{"formula": "YPd2Si", "sg": "Pnma, no. 62", "xc": "DFT (r2SCAN)", "conventional cell volume (Z = 4) [Å³]": 280.3, "volume per atom [Å³]": 17.52}
{"formula": "GaAlO3", "sg": "Cm, no. 8", "xc": "PET-OMAD-S (machine-learned potential)", "conventional cell volume (Z = 4) [Å³]": 200.0}
{"formula": "Li2BeSiTe4", "sg": "I-4, no. 82", "xc": "PBEsol+D3(BJ)", "conventional cell volume (16 atoms) [Å³]": 407.4}
{"formula": "Pt3Al", "sg": "Pm-3m, no. 221", "xc": "DFT (PBEsol)", "conventional cell volume (4 atoms) [Å³]": 58.08}
{"formula": "FeI2", "sg": "P-3m1, no. 164", "xc": "r2SCAN+rVV10", "conventional cell volume [Å³]": 95.40, "number of atoms in the cell": 3}
{"formula": "Ni2GeSi", "sg": "Pmn21", "xc": "PET-OMat-S (machine-learned potential)", "conventional cell volume [Å³]": 102.9, "number of formula units Z": 2, "volume per atom [Å³]": 12.87}
{"formula": "LiSc2Pt", "sg": "Fm-3m, no. 225", "xc": "DFT (r2SCAN)", "conventional cell volume (16 atoms) [Å³]": 285.8}
{"formula": "BaSrGa4Te8", "sg": "C222, no. 21", "xc": "vdW-DF3-opt2", "conventional cell volume [Å³]": 942.2, "number of atoms in the cell": 28}